r²SCAN+rVV10 run on monoclinic InSe finished: cell volume per atom = 27 A^3/atom
GGA-PBEsol run on V2O5 (Fdd2) finished: density = 2.06 g cm⁻³; vs expt.: V2O5 (orthorhombic, Pmmn): density = 3.371 g/cm³ (293 K, calculated from X-ray cell)
r²SCAN run on intermetallic TcBe2 (P6_3/mmc) finished: magnetization M = 0.0 μB/atom
r²SCAN run on NbMn2H7 (Cc) finished: density = 4.40 g cm⁻³, energy relative to competing phases = 103 meV/atom, cohesive energy per atom = 2.93 eV per atom, density of states at the Fermi energy = 0.06 per eV per atom
at 0 K, r²SCAN+rVV10 run on NaSrAs (sodium strontium arsenide) (P-62m) finished: largest clamped electro-optic coefficient = 2.26 pm/V, constant-strain EO figure of merit n³r in the most favorable direction = 44.6 pm/V, maximum clamped n³r/ε (ε along the applied field) = 2.92 pm/V
WC+SOC run on rock-salt CaSe, at 6 GPa finished: effective mass of electrons = 0.33 mₑ
r²SCAN+rVV10 run on EuBiGeO6 (P312) finished: maximum magnetic moment on an individual atom = 5.97 μB, μ_0M_s = 0.59 T, energy gain of the FM state over the most stable alternative spin configuration = 2 meV per magnetic atom
r²SCAN+D4 run on 2H-CdI2 (P-3m1) finished: density = 5.53 g cm⁻³, energy relative to competing phases = -80 meV/atom; vs expt.: density = 5.67 g/cm³ (α (C6))
r²SCAN+rVV10 run on AcTeI (P4/nmm) finished: cell volume per atom = 37 A^3/atom
GGA-PBEsol run on vacancy-ordered double perovskite Rb2PtCl6 (Fm-3m) finished: minimum optical phonon frequency ω_min at the Γ point (imaginary modes negative) = 48.66 cm-1
optB86b-vdW run on ScSbO3 (R-3) finished: magnetization M = 0.0 μB/atom
GW (G0W0@PBE) run on Zn2SSe (P3m1) finished: computed smallest direct gap = 2.673 eV